orthorhombic Ga5Sc3 [Pnma]
functional: DFT (r2SCAN)
energy above the hull (EAH): 0.0 meV/atom
cohesive energy: 3.94 eV per atom
density of states at the Fermi energy: 0.46 per eV per atom
γ_band: 8.72 mJ/(mol K²)
ρ: 5.56 g/cc

tetragonal As3GaLa2Pt4 [P-4m2]
functional: DFT (r2SCAN)
energy above the hull (EAH): 88 meV/atom
cohesive energy: 5.25 eV per atom
density of states at the Fermi energy: 0.37 per eV per atom
γ_band: 8.8 mJ/(mol K²)
ρ: 11.46 g/cc
ΔH_f (incl. SOC): -1.024 eV per atom

tetragonal Hf2InPt9 [P4/mmm]
functional: DFT (r2SCAN)
energy above the hull (EAH): 0.0 meV/atom
cohesive energy: 6.47 eV per atom
density of states at the Fermi energy: 0.35 per eV per atom
γ_band: 9.8 mJ/(mol K²)
ρ: 19.14 g/cc
ΔH_f (incl. SOC): -0.913 eV per atom

tetragonal ordered Sr0.5Ca0.5IrN [P-4m2]
functional: DFT (r2SCAN)
energy above the hull (EAH): 0.0 meV/atom
cohesive energy: 5.36 eV per atom
density of states at the Fermi energy: 0.26 per eV per atom
γ_band: 1.83 mJ/(mol K²)
ρ: 8.52 g/cc
ΔH_f (incl. SOC): -0.735 eV per atom